Mg6SnO8 (Fm-3m) by PBEsol+D3(BJ) -> volume of the conventional unit cell (60 atoms) 608.7 Å³, volume per atom 10.14 Å³
AgCuHgGeTe4 (I-4) by PET-OMat-S (machine-learned potential) -> volume of the conventional unit cell 501.4 Å³, number of formula units Z 2, volume per atom 31.33 Å³
SnO2 (tin dioxide) (P42/nmc) by PBEsol+U -> volume of the conventional unit cell 68.21 Å³, number of formula units Z 2
TaTiW4Re8 (Amm2) by DFT (PBEsol) -> volume of the conventional unit cell 425.3 Å³, number of formula units Z 2